Simulation summary

Compound, Space group, System, Theory, Remark, Result
wurtzite ZnO, "P6_3mc, hexagonal", H–Ga defect pair (H_i–Ga_Zn), DFT-HSE06, at or just beyond a band edge in HSE06, (+2/0) charge transition level above the VBM 2.63 eV; (+2/0) charge transition level below the CBM -0.10 eV
MgCd4O5, "I4/mmm, tetragonal", -, DFT-r2SCAN, has imaginary modes, high-frequency edge of the phonon DOS 613 cm⁻¹; maximum ω_LO(Γ) 613 cm⁻¹
chalcopyrite CuGaSe2, -, 2p3/2 core orbital of copper, DFT-HSE06, -, core-level-to-VBM binding energy difference 929.65 eV
ScRuRhIn, "Pmmm, orthorhombic", -, DFT-r2SCAN, -, "plasma energy ħω_p 4.63 eV; rms band velocity at the Fermi level 5.43 ×10⁵ m/s; λ × ρ_0 13.1 ×10⁻¹⁶ Ω m²; ω_p,min 4.51 eV; maximum Drude plasma frequency 4.83 eV; resistivity–mean free path product along the best axis 12.6 ×10⁻¹⁶ Ω m²"